Calculated properties

vacancy-ordered double perovskite Cs₂PtBr₆ (Fm-3m, No. 225)
functional: r2SCAN + spin-orbit coupling
remark: The undoped crystal's own electrons and holes change the coefficient by 10 μV/K or more up to 10¹⁸ per cm³ at 900 K, and the second set's often at heavier doping and lower temperature too. Those values hang on the gap, and on giving electrons and holes the same relaxation time. r2SCAN usually makes a gap too narrow. HSE06 gives these bands a gap of 2.20 eV
S_undoped(900 K): -614 μV/K